Computed values

## V2O3F (Imma), at 300 K
r2SCAN+U results
grain-interior phonon thermal conductivity parallel to a at 100 nm grain size: 16 W m⁻¹ K⁻¹
intragranular κ_lat along the b axis (grain size 100 nm): 10 W m⁻¹ K⁻¹
c-axis κph within one 100 nm crystallite: 5.8 W m⁻¹ K⁻¹

## MnP2O7 (P-1), temperature: 300 K
r2SCAN+U results
grain-interior phonon thermal conductivity parallel to a at 100 nm grain size: 7.8 W m⁻¹ K⁻¹
intragranular κ_lat along the b axis (grain size 100 nm): 5.5 W m⁻¹ K⁻¹
c-axis κph within one 100 nm crystallite: 4.3 W m⁻¹ K⁻¹

## hexagonal BaAl2O4 (P63), temperature: 300 K
r2SCAN meta-GGA results
grain-interior phonon thermal conductivity parallel to a at 100 nm grain size: 0.98 W m⁻¹ K⁻¹
intragranular κ_lat along the b axis (grain size 100 nm): 0.98 W m⁻¹ K⁻¹
c-axis κph within one 100 nm crystallite: 2.2 W m⁻¹ K⁻¹

## Ba3LaRuIrO9 (P63mc), at 300 K
r2SCAN meta-GGA results
grain-interior phonon thermal conductivity parallel to a at 100 nm grain size: 1.0 W m⁻¹ K⁻¹
intragranular κ_lat along the b axis (grain size 100 nm): 1.0 W m⁻¹ K⁻¹
c-axis κph within one 100 nm crystallite: 0.80 W m⁻¹ K⁻¹

## magnesium titanium nitride (MgTiN2) (Pnma), temperature: 300 K
r2SCAN meta-GGA results
grain-interior phonon thermal conductivity parallel to a at 100 nm grain size: 7.5 W m⁻¹ K⁻¹
intragranular κ_lat along the b axis (grain size 100 nm): 20 W m⁻¹ K⁻¹
c-axis κph within one 100 nm crystallite: 7.2 W m⁻¹ K⁻¹

## MnIn2TiO6 (R3), at 600 K
r2SCAN+U results
grain-interior phonon thermal conductivity parallel to a at 100 nm grain size: 2.8 W m⁻¹ K⁻¹
intragranular κ_lat along the b axis (grain size 100 nm): 2.8 W m⁻¹ K⁻¹
c-axis κph within one 100 nm crystallite: 2.6 W m⁻¹ K⁻¹

## CdSeO4·H2O (P21/c), temperature: 300 K
r2SCAN meta-GGA results
grain-interior phonon thermal conductivity parallel to a at 100 nm grain size: 1.3 W m⁻¹ K⁻¹
intragranular κ_lat along the b axis (grain size 100 nm): 1.4 W m⁻¹ K⁻¹
c-axis κph within one 100 nm crystallite: 0.98 W m⁻¹ K⁻¹

## strontium magnesium germanide (SrMgGe) (P4/nmm), temperature: 600 K
r2SCAN meta-GGA results
grain-interior phonon thermal conductivity parallel to a at 100 nm grain size: 2.0 W m⁻¹ K⁻¹
intragranular κ_lat along the b axis (grain size 100 nm): 2.0 W m⁻¹ K⁻¹
c-axis κph within one 100 nm crystallite: 1.6 W m⁻¹ K⁻¹

## Nd2Ti2O5S2 (I4/mmm), at 300 K
r2SCAN meta-GGA results
grain-interior phonon thermal conductivity parallel to a at 100 nm grain size: 5.2 W m⁻¹ K⁻¹
intragranular κ_lat along the b axis (grain size 100 nm): 5.2 W m⁻¹ K⁻¹
c-axis κph within one 100 nm crystallite: 1.4 W m⁻¹ K⁻¹

## copper nickel indium fluoride (CuNiInF6) (P-31c), temperature: 300 K
r2SCAN+U results
grain-interior phonon thermal conductivity parallel to a at 100 nm grain size: 1.3 W m⁻¹ K⁻¹
intragranular κ_lat along the b axis (grain size 100 nm): 1.3 W m⁻¹ K⁻¹
c-axis κph within one 100 nm crystallite: 0.84 W m⁻¹ K⁻¹

## 6H-ZnSe (P63mc), temperature: 300 K
r2SCAN meta-GGA results
grain-interior phonon thermal conductivity parallel to a at 100 nm grain size: 7.3 W m⁻¹ K⁻¹
intragranular κ_lat along the b axis (grain size 100 nm): 7.3 W m⁻¹ K⁻¹
c-axis κph within one 100 nm crystallite: 5.2 W m⁻¹ K⁻¹

## calcium aluminum phosphide (CaAl2P2) (P63/mmc), temperature: 600 K
r2SCAN meta-GGA results
grain-interior phonon thermal conductivity parallel to a at 100 nm grain size: 6.5 W m⁻¹ K⁻¹
intragranular κ_lat along the b axis (grain size 100 nm): 6.5 W m⁻¹ K⁻¹
c-axis κph within one 100 nm crystallite: 4.2 W m⁻¹ K⁻¹

## Ba2UO2(PO4)2 (P-1), temperature: 300 K
r2SCAN meta-GGA results
grain-interior phonon thermal conductivity parallel to a at 100 nm grain size: 0.99 W m⁻¹ K⁻¹
intragranular κ_lat along the b axis (grain size 100 nm): 0.88 W m⁻¹ K⁻¹
c-axis κph within one 100 nm crystallite: 0.89 W m⁻¹ K⁻¹

## barium yttrium oxide (Ba2Y2O5) (C2/m), temperature: 300 K
r2SCAN meta-GGA results
grain-interior phonon thermal conductivity parallel to a at 100 nm grain size: 3.1 W m⁻¹ K⁻¹
intragranular κ_lat along the b axis (grain size 100 nm): 3.3 W m⁻¹ K⁻¹
c-axis κph within one 100 nm crystallite: 2.4 W m⁻¹ K⁻¹

## BeCN2 (I-4m2), at 300 K
r2SCAN meta-GGA results
grain-interior phonon thermal conductivity parallel to a at 100 nm grain size: 42 W m⁻¹ K⁻¹
intragranular κ_lat along the b axis (grain size 100 nm): 42 W m⁻¹ K⁻¹
c-axis κph within one 100 nm crystallite: 30 W m⁻¹ K⁻¹

## nickel manganese scandium oxide (NiMnSc2O6) (P21/c), temperature: 300 K
r2SCAN+U results
grain-interior phonon thermal conductivity parallel to a at 100 nm grain size: 3.9 W m⁻¹ K⁻¹
intragranular κ_lat along the b axis (grain size 100 nm): 4.0 W m⁻¹ K⁻¹
c-axis κph within one 100 nm crystallite: 3.5 W m⁻¹ K⁻¹

## GeSb (C2/m), temperature: 300 K
r2SCAN+rVV10 results
grain-interior phonon thermal conductivity parallel to a at 100 nm grain size: 1.9 W m⁻¹ K⁻¹
intragranular κ_lat along the b axis (grain size 100 nm): 7.1 W m⁻¹ K⁻¹
c-axis κph within one 100 nm crystallite: 2.2 W m⁻¹ K⁻¹

## silver chromium zirconium sulfide (AgCrZrS4) (Imma), temperature: 300 K
r2SCAN meta-GGA results
grain-interior phonon thermal conductivity parallel to a at 100 nm grain size: 1.8 W m⁻¹ K⁻¹
intragranular κ_lat along the b axis (grain size 100 nm): 2.1 W m⁻¹ K⁻¹
c-axis κph within one 100 nm crystallite: 1.0 W m⁻¹ K⁻¹

## Co2Te3O8 (C2/c), at 600 K
r2SCAN+U results
grain-interior phonon thermal conductivity parallel to a at 100 nm grain size: 1.5 W m⁻¹ K⁻¹
intragranular κ_lat along the b axis (grain size 100 nm): 1.2 W m⁻¹ K⁻¹
c-axis κph within one 100 nm crystallite: 1.6 W m⁻¹ K⁻¹

## La2SiO4Se (Pbcm), temperature: 600 K
r2SCAN meta-GGA results
grain-interior phonon thermal conductivity parallel to a at 100 nm grain size: 1.1 W m⁻¹ K⁻¹
intragranular κ_lat along the b axis (grain size 100 nm): 1.3 W m⁻¹ K⁻¹
c-axis κph within one 100 nm crystallite: 1.1 W m⁻¹ K⁻¹

## gadolinium bismuth oxide (GdBiO3) (R-3), temperature: 300 K
r2SCAN meta-GGA results
grain-interior phonon thermal conductivity parallel to a at 100 nm grain size: 2.6 W m⁻¹ K⁻¹
intragranular κ_lat along the b axis (grain size 100 nm): 2.6 W m⁻¹ K⁻¹
c-axis κph within one 100 nm crystallite: 2.1 W m⁻¹ K⁻¹

## double perovskite Sm2NiMnO6, temperature: 600 K
r2SCAN+U results
grain-interior phonon thermal conductivity parallel to a at 100 nm grain size: 2.6 W m⁻¹ K⁻¹
intragranular κ_lat along the b axis (grain size 100 nm): 2.4 W m⁻¹ K⁻¹
c-axis κph within one 100 nm crystallite: 2.8 W m⁻¹ K⁻¹

## yttrium iron aluminum oxide (Y2FeAlO6) (P21/c), temperature: 600 K
r2SCAN+U results
grain-interior phonon thermal conductivity parallel to a at 100 nm grain size: 3.0 W m⁻¹ K⁻¹
intragranular κ_lat along the b axis (grain size 100 nm): 2.9 W m⁻¹ K⁻¹
c-axis κph within one 100 nm crystallite: 3.2 W m⁻¹ K⁻¹

## arsenopyrite-type RuSbS, temperature: 600 K
r2SCAN meta-GGA results
grain-interior phonon thermal conductivity parallel to a at 100 nm grain size: 5.9 W m⁻¹ K⁻¹
intragranular κ_lat along the b axis (grain size 100 nm): 5.5 W m⁻¹ K⁻¹
c-axis κph within one 100 nm crystallite: 5.7 W m⁻¹ K⁻¹

## CaGeSiO5 (C2/c), temperature: 300 K
r2SCAN meta-GGA results
grain-interior phonon thermal conductivity parallel to a at 100 nm grain size: 4.6 W m⁻¹ K⁻¹
intragranular κ_lat along the b axis (grain size 100 nm): 5.1 W m⁻¹ K⁻¹
c-axis κph within one 100 nm crystallite: 4.6 W m⁻¹ K⁻¹

## NdTiO3 (Pnma), at 600 K
r2SCAN+U results
grain-interior phonon thermal conductivity parallel to a at 100 nm grain size: 2.4 W m⁻¹ K⁻¹
intragranular κ_lat along the b axis (grain size 100 nm): 2.9 W m⁻¹ K⁻¹
c-axis κph within one 100 nm crystallite: 2.6 W m⁻¹ K⁻¹

## molybdenum fluoride (MoF3) (R-3c), temperature: 600 K
r2SCAN+U results
grain-interior phonon thermal conductivity parallel to a at 100 nm grain size: 3.1 W m⁻¹ K⁻¹
intragranular κ_lat along the b axis (grain size 100 nm): 3.1 W m⁻¹ K⁻¹
c-axis κph within one 100 nm crystallite: 5.1 W m⁻¹ K⁻¹

## ScTaSi2O8 (I-4m2), at 300 K
r2SCAN meta-GGA results
grain-interior phonon thermal conductivity parallel to a at 100 nm grain size: 8.8 W m⁻¹ K⁻¹
intragranular κ_lat along the b axis (grain size 100 nm): 8.8 W m⁻¹ K⁻¹
c-axis κph within one 100 nm crystallite: 10 W m⁻¹ K⁻¹

## GaSiAsS (P3m1), temperature: 300 K
r2SCAN+rVV10 results
grain-interior phonon thermal conductivity parallel to a at 100 nm grain size: 19 W m⁻¹ K⁻¹
intragranular κ_lat along the b axis (grain size 100 nm): 19 W m⁻¹ K⁻¹
c-axis κph within one 100 nm crystallite: 1.0 W m⁻¹ K⁻¹

## barium aluminum sulfide (BaAl2S4) (Cccm), temperature: 600 K
r2SCAN+rVV10 results
grain-interior phonon thermal conductivity parallel to a at 100 nm grain size: 3.9 W m⁻¹ K⁻¹
intragranular κ_lat along the b axis (grain size 100 nm): 1.2 W m⁻¹ K⁻¹
c-axis κph within one 100 nm crystallite: 1.0 W m⁻¹ K⁻¹

## Cs2Ga2As2O (C2/m), temperature: 300 K
r2SCAN+rVV10 results
grain-interior phonon thermal conductivity parallel to a at 100 nm grain size: 2.3 W m⁻¹ K⁻¹
intragranular κ_lat along the b axis (grain size 100 nm): 2.2 W m⁻¹ K⁻¹
c-axis κph within one 100 nm crystallite: 1.2 W m⁻¹ K⁻¹

## barium magnesium copper phosphide (Ba3Mg2Cu2P4) (P-3m1), temperature: 600 K
r2SCAN meta-GGA results
grain-interior phonon thermal conductivity parallel to a at 100 nm grain size: 1.3 W m⁻¹ K⁻¹
intragranular κ_lat along the b axis (grain size 100 nm): 1.3 W m⁻¹ K⁻¹
c-axis κph within one 100 nm crystallite: 0.87 W m⁻¹ K⁻¹